DFT results

At the r²SCAN level, Zr2Ge in I4/mcm shows a unit-cell volume (Z = 4) of 240.5 Å³ and a volume per atom of 20.04 Å³. According to PBE+U, Cs3CoGe2O7 in C2/c has a unit cell volume (Z = 4) of 1091 Å³.